Computed values

amorphous Sc37Hf35Zr28 oxynitride with 12% N was studied in r2SCAN+rVV10 (remark: a learned potential made the glass), where its specific mass equals 6.53 g/cm3.